Formula & Symmetry & Theory & Result \\
\hline
Sc3Ni3Al & Cmcm & r2SCAN & unit-cell volume (Z = 4) 452.8 Å³ \\
Ni3CoN & #160 & PET-OMat-S (machine-learned potential) & cell volume (hexagonal axes, 15 atoms) 159.7 Å³ \\
MgLi2SiS4 & I-42m & r2SCAN & conventional cell volume 318.3 Å³; number of formula units Z 2; volume per atom 19.89 Å³ \\
Ta2NbCN2 & P-6m2 & PET-OMat-S (machine-learned potential) & unit-cell volume 67.16 Å³; number of atoms in the cell 6 \\
Ge3Si3N8 & #174 & PBEsol & volume of the unit cell 161.3 Å³; number of formula units Z 1 \\
Y3CoIn & P-1 & r2SCAN & volume of the unit cell (10 atoms) 260.8 Å³ \\
PtZrSe3Te & #156 & rVV10 & conventional cell volume 151.1 Å³; number of formula units Z 1 \\
Mo2B3 & Cmcm & HSE06 & unit cell volume (Z = 4) 184.5 Å³ \\
Sc3AlGeO8 & Cm & PBEsol & unit cell volume 292.3 Å³; number of atoms in the cell 26 \\
RhCu & #166 & PBEsol & conventional cell volume (hexagonal axes) 76.50 Å³; number of formula units Z 3 \\
SnGe6Se5Te2 & Imm2 & PET-OMat-S (machine-learned potential) & unit-cell volume 723.5 Å³; number of formula units Z 2 \\
B2 YIr & Pm-3m & B3LYP & volume of the unit cell (2 atoms) 41.24 Å³ \\
ZrPbGeSiO8 & #3 & PBE & cell volume V 133.0 Å³; number of formula units Z 1 \\
AlGe2TaO6 & #123 & PBEsol & cell volume 114.2 Å³; number of formula units Z 1 \\
Zr3Bi2Te & #194 & r2SCAN+rVV10 & unit-cell volume (Z = 2) 313.4 Å³; volume per atom 26.12 Å³ \\
Mg2SiO4 & #139 & rigid-ion Morse (force field) & unit cell volume 133.8 Å³; number of formula units Z 2; volume per atom 9.559 Å³ \\
CaRhSi5 & #123 & PBEsol & conventional cell volume (7 atoms) 114.1 Å³ \\
Tc2RuSi2 & I4mm & r2SCAN & unit cell volume 128.9 Å³; number of atoms in the cell 10 \\
In2Al4As5Sb & #156 & PBEsol & unit cell volume (Z = 1) 306.9 Å³ \\
Ba5As3H & #193 & r2SCAN+rVV10 & cell volume V 576.7 Å³; number of atoms in the cell 18 \\
Li2MgSnSe4 & #82 & HSEsol & volume of the conventional unit cell 402.4 Å³; number of formula units Z 2 \\
BaTiSi2O7 & #127 & r2SCAN & cell volume (44 atoms) 603.7 Å³ \\
Ni2GeSi & P21 & LDA & unit cell volume 92.74 Å³; number of formula units Z 2 \\
TiO2 & #180 & AM05 & unit cell volume (9 atoms) 178.1 Å³ \\